crystal; symmetry; case; functional; remark; result
spinel cadmium aluminate; Fd3̄m, cubic; temperature: 300, carriers: holes, doping: 19; r2SCAN meta-GGA; -; "hole deformation potential Ξh 0.4 eV; ion-clamped dielectric constant passed to AMSET 3.4; low-frequency dielectric constant used as input to AMSET 9.2; effective polar optical phonon energy ħω_po 80 meV; longitudinal modulus used as AMSET input 291 GPa"
LiZnPS4; P-42c; -; r2SCAN+rVV10; -; ΔEf -0.8 eV/atom
orthorhombic B₄HNiTa₃; Pmmm, orthorhombic; -; r2SCAN meta-GGA; -; ΔEf -0.6 eV/atom
tetragonal C₂VZr; P4/mmm, tetragonal; -; DFT-LDA; -; "electronic density of states near the Fermi level (within about 0.2 eV) 0.460 states/eV per atom; Fermi-surface average of vF 4.086 10⁵ m/s"
hexagonal HSeY; P6̄m2, hexagonal; [112̄0] axis strained uniaxially by +0.8%; MACE-MPA-0+D3(BJ) (machine-learned potential); -; "strain energy per atom 0.529 meV/atom; uniaxial stress (+ tensile, − compressive) 1.281 GPa"
K2NiF4-type AlCaNdO₄; I4mm, tetragonal; -; PBEsol, Reuss's bound at 300 K; -; bulk modulus in the Reuss approximation at 300 K calculated with the PBEsol functional 162 GPa
Zn6SiO8; P-42m; -; a calculation of effective masses (r2SCAN on HSE06's structure, without spin-orbit coupling); -; "average effective mass of holes 2.96 mₑ; electron effective mass for density of states calculations 0.30 mₑ; lightest principal electron mass 0.30 mₑ; largest principal value of the conduction-band effective mass tensor 0.32 mₑ; splitting between the lowest and next conduction bands at the conduction band minimum 3.02 eV; hole DOS mass 6.03 mₑ"
tetragonal Ga₂LaLi₆Pd₈; I4/mmm, tetragonal; -; a learned potential, quasi-harmonic to first order, on a structure that the potential relaxed and DFT didn't; -; "MLIP-predicted CLTE at T = 300 K, averaged over the three axes 18.3 ×10⁻⁶ K⁻¹; MLIP-predicted mode-averaged Gruneisen parameter at T = 300 K 1.88; thermal pressure coefficient αK_T at 300 K (MLIP) 4.70 MPa/K; axial thermal expansivity along a at T = 300 K using a machine-learned force field 22.0 ×10⁻⁶ K⁻¹; linear thermal expansivity parallel to b at T = 300 K (machine-learned force field) 22.0 ×10⁻⁶ K⁻¹; αc (300 K, MLIP) 11.0 ×10⁻⁶ K⁻¹"
orthorhombic GaLu₃O₆; Cmc2₁, orthorhombic; -; DFT (PBE); -; "crystallographic density Dx 8.90 g/cm³; ΔE vs. competing phases 17 meV/atom; cohesive energy Ec 6.48 eV/atom"
monoclinic zirconium nitride iodide (ZrNI); P2₁/c, monoclinic; -; r2SCAN+rVV10; -; static k value 15
trigonal NNbZr; P3m1, trigonal; -; DFT (PBEsol); -; resistivity ρ at 300 K 33 micro-ohm cm
Rb2LiMoCl6; P-3m1; -; r2SCAN+U+rVV10; -; volume per atom 26 Å^3/atom
monoclinic F₆FeMn; P2/c, monoclinic; -; r2SCAN+U; -; "crystallographic density Dx 3.71 g/cm³; ΔE vs. competing phases 23 meV/atom"
cubic Be₂PtRu; Fm3̄m, cubic; -; r2SCAN meta-GGA; -; "crystallographic density Dx 11.96 g/cm³; cohesive energy Ec 5.42 eV/atom; density of states at the Fermi level 0.65 per eV per atom"
cubic B₃InN₄; P4̄3m, cubic; +1.5% biaxial strain parallel to (001), zero out-of-plane strain; DFT (PBEsol); -; "mh* (harmonic average over directions) 1.006 mₑ; strain energy per atom 6.588 meV/atom; average in-plane normal stress (+ tensile, − compressive) 9.094 GPa"
GaGeI3Br2; P-1; no spin; r2SCAN+D4; -; calculated electronic band gap 2.5 eV
Bi2O2(C4O4); C2/m; -; r2SCAN+rVV10; -; ΔEf -0.9 eV/atom
CuInSe₂ doped to 10^18 cm⁻³ with zinc and prepared at a growth temperature of 600 °C, a copper share of 0.8 and an anion share of 1; -; -; VASP (PBEsol); in holes, at the solubility limit; log₁₀(doping limit/cm⁻³) 20.89
tetragonal IrTa₂W; P4/mmm, tetragonal; -; r2SCAN meta-GGA; -; "bulk resistivity × MFP, basal plane 10.09 10⁻¹⁶ Ω m²; c-axis resistivity–mean free path product 12.46 10⁻¹⁶ Ω m²; VRH Poisson's ratio 0.349; vL (polycrystal) 4.615 km/s; shear sound speed (polycrystalline) 2.220 km/s; elastic-constant Debye temperature TD 292.1 K"
cubic ordered MgHf₀.₇₅Ti₀.₂₅Rh₂; Pm3̄m, cubic; wavelength: 633, thickness: 10; DFT (PBEsol); -; "CIELAB b* -9; chroma in the L*a*b* color space 9; solar absorptance of a flat surface 42 %; light transmittance τv of a layer of thickness 10 nm under daylight illumination 38 %; bandwidth of hyperbolic dispersion 0.00 eV; polarised reflectance contrast ΔR at 633 nm 0 points"
orthorhombic AuBa₂Cu; Amm2, orthorhombic; -; DFT (PBE); -; ΔEf -0.4 eV/atom
Cu2HgHfTe4; P31; -; HSEsol; -; calculated electronic band gap 1.9 eV
Mg5O4F2; P-3m1; -; r2SCAN+rVV10; -; volume per atom 10 Å^3/atom
orthorhombic Al₂F₉FeRb; Cmmm, orthorhombic; -; r2SCAN meta-GGA; -; "crystallographic density Dx 3.64 g/cm³; ΔE vs. competing phases 0 meV/atom; cohesive energy Ec 5.00 eV/atom"